BeCdSn$_2$As$_4$ (I-4), C replacing As, in the growth that favours it most | r2SCAN+rVV10 with HSE06 band edges | formation energy with the Fermi level at midgap 2.45 eV
C$_{11}$H$_{15}$N$_5$O$_2$ (P-1) | r2SCAN+rVV10 | heat of formation -0.23 eV atom⁻¹